According to r²SCAN+SOC, electrons as charge carriers in NaSr3NbO6 in R-3c has a S (900 K, doping 1e+18 cm⁻³) of -782 uV/K, a S (900 K, doping 1e+19 cm⁻³) of -583 uV/K, a S (900 K, doping 1e+20 cm⁻³) of -385 uV/K and a S (900 K, doping 1e+21 cm⁻³) of -187 uV/K.
According to r²SCAN+SOC, p-type carriers in CaF2-type UN2 (remark: The undoped crystal's own electrons and holes change the coefficient by 10 μV/K or more up to 10¹⁸ per cm³ at 600 K and up to 10²⁰ at 900 K, and the second set's often at heavier doping and lower temperature too. Those values hang on the gap, and on giving electrons and holes the same relaxation time. r2SCAN usually makes a gap too narrow. HSE06 gives these bands a gap of 1.35 eV) has a S (900 K, doping 1e+18 cm⁻³) of 155 uV/K, a S (900 K, doping 1e+19 cm⁻³) of 267 uV/K, a S (900 K, doping 1e+20 cm⁻³) of 438 uV/K and a S (900 K, doping 1e+21 cm⁻³) of 266 uV/K.
According to r²SCAN+SOC, electrons as charge carriers in BaYAgSe3 in Cmcm has a S (900 K, doping 1e+18 cm⁻³) of -606 uV/K, a S (900 K, doping 1e+19 cm⁻³) of -409 uV/K, a S (900 K, doping 1e+20 cm⁻³) of -219 uV/K and a S (900 K, doping 1e+21 cm⁻³) of -73 uV/K.
At the HSE06+SOC level, electrons as charge carriers in CaLaAgF6 in P3 shows a S (900 K, doping 1e+18 cm⁻³) of -588 uV/K, a S (900 K, doping 1e+19 cm⁻³) of -391 uV/K, a S (900 K, doping 1e+20 cm⁻³) of -201 uV/K and a S (900 K, doping 1e+21 cm⁻³) of -63 uV/K.